Calculated properties

Within r2SCAN+D4, trigonal CaMg₂As₂ (P-3m1, No. 164) is found to have a unit cell volume (Z = 1) of 115.3 Å³ and a volume per atom of 23.07 Å³.
hexagonal ThIrSi (P-6m2, No. 187) was studied in r²SCAN, where its unit cell volume (3 atoms) equals 62.82 Å³.
Within MACE-MPA-0 (machine-learned potential), tetragonal Ru₂GeSi (P4/mmm, No. 123) is found to have a unit cell volume of 52.83 Å³ and a number of formula units Z of 1.
rhombohedral ordered Lu₂Si₁.₅Ge₀.₅O₇ (R-3m, No. 166) was studied in r²SCAN, where its unit cell volume (hexagonal axes) equals 664.5 Å³ and its number of atoms in the cell equals 66.
Within r²SCAN, cubic RhZn (Pm-3m, No. 221) is found to have a unit cell volume of 26.66 Å³ and a number of formula units Z of 1.
orthorhombic holmium orthocobaltite was studied in r²SCAN, where its unit cell volume (Z = 4) equals 201.6 Å³.
Dy3Ag3As4 (I-43d) was studied in r²SCAN, where its unit cell volume equals 847.6 Å³ and its number of formula units Z equals 4.
Within GGA-PBEsol, tetragonal Cd₄HgO₅ (I4/m, No. 87) is found to have a unit cell volume of 265.1 Å³ and a number of formula units Z of 2.